DFT results

[DFT (r2SCAN)] Ba3Ag4Au4 (Immm): n(Ba 5p) per atom summed over filled states = 6.0, band center ε_5p − E_F of occupied Ba states = -13.96 eV, n(Ag 4d) per atom summed over filled states = 9.9, band center ε_4d − E_F of occupied Ag states = -4.66 eV, n(Au 5d) per atom summed over filled states = 9.8, band center ε_5d − E_F of occupied Au states = -4.38 eV